Calculated properties

Q: What does r²SCAN+SOC give for arsenopyrite iron arsenic sulfide (remark: The undoped crystal's own electrons and holes change the coefficient by 10 μV/K or more up to 10¹⁸ per cm³ at 600 K and up to 10²⁰ at 900 K, and the second set's often at heavier doping and lower temperature too. Those values, of which some even have their sign reversed, hang on the gap, and on giving electrons and holes the same relaxation time. r2SCAN usually makes a gap too narrow)?
A: The undoped conductivity over relaxation time (best conducting, 600 K) is 0.0055 ×10¹⁸ per Ω m s, the undoped conductivity over relaxation time (best conducting, 900 K) is 0.13 ×10¹⁸ per Ω m s, the undoped conductivity over relaxation time (second, 600 K) is 0.0054 ×10¹⁸ per Ω m s, the undoped conductivity over relaxation time (second, 900 K) is 0.12 ×10¹⁸ per Ω m s, the undoped conductivity over relaxation time (third, 600 K) is 0.0043 ×10¹⁸ per Ω m s and the undoped conductivity over relaxation time (third, 900 K) is 0.10 ×10¹⁸ per Ω m s.

Task: estimate the r²SCAN+rVV10 result for Na3AlSe3 (P21/c).
Answer: electron density of states mass 0.25 m_e, effective density of conduction states at 300 K 3.2e+18 per cm³, distance to the next conduction band 1.02 eV, hole mass 2.3 m_e, hole density of states mass 3.8 m_e and effective density of valence states at 300 K 1.9e+20 per cm³

Task: estimate the HSE06 result for O on N's site next to a vacancy of Si in Si2N2O (Cmc21) (remark: O_N–v_Si can rearrange into a lower defect).
Answer: transition level above valence band (+1/0) 1.35 eV, transition level below conduction band (+1/0) 5.26 eV, transition level above valence band (0/-1) 1.99 eV, transition level below conduction band (0/-1) 4.62 eV, transition level above valence band (-1/-2) 3.13 eV and transition level below conduction band (-1/-2) 3.47 eV

Q: What does PBEsol give for P₄TaVW₂ (P-6m2, hexagonal)?
A: The lowest optical phonon at the zone centre (negative if imaginary) is 101.1 cm⁻¹, the resistivity from phonons at 300 K (in the basal plane) is 16.37 μΩ cm, the electron-phonon coupling constant λ is 0.276 and the electrons' mean free path at 300 K is 8.300 nm.

Task: estimate the r²SCAN+U+rVV10 result for Cl₈NW₂ (P-1, triclinic).
Answer: elastic constant (C11) 26.3 GPa, elastic constant (C12) 1.2 GPa, elastic constant (C13) 7.8 GPa, elastic constant (C22) 26.4 GPa, elastic constant (C23) 9.9 GPa and elastic constant (C33) 64.8 GPa

Task: estimate the OFR2 result for CaO₆Pb₂W (C2/m, monoclinic).
Answer: mean electron effective mass 0.81 electron masses

Task: estimate the HSE06+SOC result for electrons in the conduction band of AgAl₃As₂Te₂ (P-4m2, tetragonal).
Answer: Seebeck coefficient at 900 K (doping 1e+18 per cm³) -574 μV/K, Seebeck coefficient at 900 K (doping 1e+19 per cm³) -377 μV/K, Seebeck coefficient at 900 K (doping 1e+20 per cm³) -198 μV/K and Seebeck coefficient at 900 K (doping 1e+21 per cm³) -112 μV/K

Q: What does HSE06+SOC give for electrons in the conduction band of anti-K2NiF4-type Ba₄OSb₂?
A: The Seebeck coefficient at 600 K (doping 1e+18 per cm³) is -424 μV/K, the Seebeck coefficient at 600 K (doping 1e+19 per cm³) is -233 μV/K and the Seebeck coefficient at 600 K (doping 1e+20 per cm³) is -85 μV/K.

Task: estimate the r²SCAN+SOC result for Zr at the Hf position in hexagonal hafnium diboride (1 in every 8 substituted).
Answer: substitution energy 0.02 eV

Task: estimate the r2SCAN result for CrGa₁₂La₄ (Im-3m, cubic).
Answer: net magnetic moment 0.00 μB per atom

Q: What does r2SCAN give for CSeTe₂Y₄ (P2/m, monoclinic)?
A: The permittivity at 633 nm (ε1) is 6.1 and the permittivity at 633 nm (ε2) is 6.8.

Task: estimate the HSE06+SOC result for free holes in Ba₃S₂Te (P-3m1, trigonal).
Answer: Seebeck coefficient at 600 K (doping 1e+18 per cm³) 568 μV/K, Seebeck coefficient at 600 K (doping 1e+19 per cm³) 371 μV/K, Seebeck coefficient at 600 K (doping 1e+20 per cm³) 183 μV/K and Seebeck coefficient at 600 K (doping 1e+21 per cm³) 68 μV/K